Simulation summary

Crystal & Symmetry & Theory & Remark & Magnetic moment [μB/formula unit] \\
\hline
orthorhombic ZrNbMn & Imma & SCAN & other calculations of this phase find no net moment & 0.91 \\
tetragonal Sr$_2$Cu$_2$PdO$_4$Cl$_2$ & I4/mmm & r2SCAN+rVV10 & - & 0.00 \\
tetragonal Th$_3$Ni$_3$Sb$_4$ & P$\bar{4}$m2 & DFT (r2SCAN) & - & 0.00 \\
monoclinic BaSr$_2$UO$_6$ & Pc & DFT (r2SCAN) & - & 0.00 \\
MnNb3S6 & P6322 & r2SCAN+rVV10 & - & 4.26 \\
CaY2MoO6 & P1 & r2SCAN+U & - & 0.00 \\
monoclinic Lu$_2$MgSiO$_6$ & P2$_1$/c & DFT (r2SCAN) & - & 0.00 \\
monoclinic Hf$_2$TiO$_6$ & P2$_1$/c & DFT (r2SCAN) & - & 0.00 \\